* triclinic FeTeBr<sub>7</sub> [P1]: DFT-HSE06 magnitude of the largest Fe magnetic moment within atomic spheres 3.90 μ_B, magnitude of the largest Br magnetic moment within atomic spheres 0.18 μ_B
* monoclinic Ba<sub>2</sub>MnB<sub>2</sub>O<sub>6</sub> [C2/m]: DFT-HSE06 magnitude of the largest Mn magnetic moment within atomic spheres 4.28 μ_B